formula & space group & lab value & theory & remark & result \\
\hline
Ag4Cd3Al & P4/mmm, #123 & - & r2SCAN, harmonic & - & ratio of the lowest phonon gap's upper edge to its lower (1 if there is no gap) by r2SCAN 1.29; zero-point energy by r2SCAN 20.1 meV per atom; vibrational entropy at 298 K by r2SCAN 357.6 J/(mol K) \\
InTi2F8 & Immm & - & r2SCAN+U & - & energy above hull 141 meV/atom; states at Fermi level 0.16 per eV per atom; unenhanced Sommerfeld coefficient 4.2 mJ/(mol K²); density 3.28 g/cm³ \\
Mo2CoBe3 & P6_3/mmc, #194 & - & r2SCAN, harmonic, at constant volume & - & harmonic heat capacity at 298 K by r2SCAN 115.2 J/(mol K) \\
YAl2 & P63/mmc & YAl2 (Fd-3m): Sommerfeld coefficient = 5.46 mJ/(mol K²), density = 3.933 g/cm³ (X-ray density) & r²SCAN & - & energy above hull 8 meV/atom; cohesive energy 4.34 eV/atom; states at Fermi level 0.49 per eV per atom; unenhanced Sommerfeld coefficient 3.45 mJ/(mol K²); density 3.92 g/cm³ \\
Sr2AlZrO6 & Fm-3m & - & r²SCAN & - & energy above hull 71 meV/atom; cohesive energy 6.19 eV/atom; states at Fermi level 0.29 per eV per atom; unenhanced Sommerfeld coefficient 6.9 mJ/(mol K²); density 5.18 g/cm³ \\
TiZrCN & R3m, #160 & - & PBEsol+DMFT & - & electronic heat capacity coefficient γ 3.168 mJ/(mol K²) \\
La5Ga4Al & P4/mmm & - & r²SCAN & - & energy above hull 72 meV/atom; cohesive energy 4.03 eV/atom; states at Fermi level 0.39 per eV per atom; unenhanced Sommerfeld coefficient 9.1 mJ/(mol K²); density 6.15 g/cm³ \\
BaCu2O3 & Cmmm & - & r²SCAN & - & vibrational entropy (50 K) 13.2 J/(mol K); vibrational entropy (100 K) 45.0 J/(mol K); vibrational entropy (200 K) 105.6 J/(mol K); vibrational entropy (298 K) 153.0 J/(mol K); vibrational entropy (600 K) 247.8 J/(mol K); vibrational entropy (1000 K) 322.2 J/(mol K) \\
ScNbAs & P4/nmm, #129 & - & r²SCAN & - & energy above hull 88 meV/atom; cohesive energy 5.42 eV/atom; states at Fermi level 0.47 per eV per atom; unenhanced Sommerfeld coefficient 3.36 mJ/(mol K²); density 6.38 g/cm³ \\
amorphous C50Si33N17 at 2.460 g/cm³ & - & - & r2SCAN+rVV10 & a learned potential made the glass & vibrational entropy at 300 K 1.20 k_B per atom; zero-point energy 116 meV/atom \\
Pd8AgTe2 & C2/m, #12 & - & r²SCAN & - & energy above hull 13 meV/atom; cohesive energy 3.86 eV/atom; states at Fermi level 0.46 per eV per atom; unenhanced Sommerfeld coefficient 11.9 mJ/(mol K²); density 10.86 g/cm³; formation energy with spin-orbit coupling -0.200 eV/atom \\
PdAuAl & Cmcm & - & r²SCAN & - & energy above hull 39 meV/atom; cohesive energy 4.29 eV/atom; states at Fermi level 0.27 per eV per atom; unenhanced Sommerfeld coefficient 1.89 mJ/(mol K²); density 11.94 g/cm³; formation energy with spin-orbit coupling -0.592 eV/atom \\